Cu$_2$Li$_2$Se$_4$Zr in C2/m, No. 12 by r2SCAN+rVV10 => total spin moment per formula unit 0.00 μB
Rb3TlMn2Br9 in P-3m1 by r2SCAN+U+rVV10 => total spin moment per formula unit 0.00 μB
KSbSr in Pnma, No. 62 by r2SCAN+rVV10 => total spin moment per formula unit 0.00 μB
CaCoMoO$_6$Sr in P4/n, No. 85 by hybrid DFT (HSE06) (remark: another spin order may be lower) => total spin moment per formula unit 3.0 μB
Ge$_6$MgMn$_6$ in P6/mmm, No. 191 by DFT (r2SCAN) (remark: other calculations of this phase find no net moment) => total spin moment per formula unit 13.89 μB
FeHfKS$_3$ in P2$_1$/m, No. 11 by DFT (r2SCAN) => total spin moment per formula unit 0.00 μB
Ca4Al2N in I41/amd by DFT (r2SCAN) => total spin moment per formula unit 0.00 μB
Co$_3$Cu$_3$FeNb in P$\bar{4}$m2, No. 115 by WC (remark: another spin order may be lower) => total spin moment per formula unit 4.54 μB
Ba2Fe3IrAs4 in Ibam by DFT (r2SCAN) => total spin moment per formula unit 0.00 μB
BiBrO$_2$Ra in C2/m, No. 12 by vdW-DF3-opt2 => total spin moment per formula unit 0.00 μB
CaF$_5$Ru in C2/c, No. 15 by DFT (r2SCAN) => total spin moment per formula unit 0.00 μB
As$_4$CdPa$_2$ in I$\bar{4}$2d, No. 122 by r2SCAN+rVV10 => total spin moment per formula unit 0.00 μB
C49 Ge$_2$Hf by DFT (r2SCAN) => total spin moment per formula unit 0.00 μB
IInLa in R$\bar{3}$m, No. 166 by DFT (r2SCAN) => total spin moment per formula unit 0.00 μB
B$_3$BeLiO$_8$Sr$_2$ in P2$_1$/c, No. 14 by DFT (r2SCAN) => total spin moment per formula unit 0.00 μB
CuAl2-type BFe$_2$ by BLYP => total spin moment per formula unit 3.36 μB
BPtSr in P2$_1$3, No. 198 by DFT (r2SCAN) => total spin moment per formula unit 0.00 μB
GaAl2Sb3 in Cc by r2SCAN+rVV10 => total spin moment per formula unit 0.00 μB
T-GdO$_4$Ta by DFT (r2SCAN) => total spin moment per formula unit 0.00 μB
SrLaRh2Si2 in P4/nmm by r2SCAN+rVV10 => total spin moment per formula unit 0.00 μB
As$_2$Bi$_4$S$_3$ in P4/mmm, No. 123 by r2SCAN+rVV10 => total spin moment per formula unit 0.00 μB
Ga$_4$O$_{12}$SnZr$_2$ in C2/m, No. 12 by DFT (r2SCAN) => total spin moment per formula unit 0.00 μB
KNaTiO3 in C2/c by hybrid DFT (HSE06) => total spin moment per formula unit 0.00 μB
K$_2$MnSe$_4$ in I$\bar{4}$2d, No. 122 by DFT (r2SCAN) => total spin moment per formula unit 0.00 μB